Calculated properties

Calculations on half-Heusler ZrPdSn with PW91 yield a volume of the conventional unit cell of 261.5 Å³, a number of atoms in the cell of 12 and a volume per atom of 21.80 Å³. With r2SCAN+rVV10, we obtain for YZn10Al2 (space group Immm) a unit cell volume of 393.6 Å³, a number of formula units Z of 2 and a volume per atom of 15.14 Å³.